According to SevenNet-0 (machine-learned potential), the lanthanum silver oxide LaAgO2 in P-6m2, No. 187 has a conventional cell volume of 74.37 Å³ and a number of formula units Z of 1.
At the BLYP level, the silver mercury gallium sulfide AgHg2GaS4 in I-42m, No. 121 shows a cell volume V of 420.5 Å³, a number of formula units Z of 2 and a volume per atom of 26.28 Å³.
At the r2SCAN meta-GGA level, Heusler Co2NbAl shows a conventional cell volume (Z = 4) of 209.1 Å³ and a volume per atom of 13.07 Å³.
At the DFT-LDA level, the cesium potassium silver oxide CsKAg2O4 in C2, No. 5 (remark: doubtful: it relaxed to a cell whose proportions differ from the given one's by over 8%) shows a unit cell volume of 335.0 Å³ and a number of atoms in the cell of 16.